| Formula | Symmetry | Method | Position of the strongest Raman peak [cm-1] | Percent area of the most intense Raman band | Raman efficiency of the strongest peak [×10⁻⁹ per cm per sr] | sum of the scattering efficiencies of all Raman lines [×10⁻⁹ per cm per sr] | Average electronic contribution to the dielectric constant |
|---|---|---|---|---|---|---|---|
| GeNb2O6 | R3 | DFT (r2SCAN) | 670 | 39 | 2300 | 6000 | 5.21 |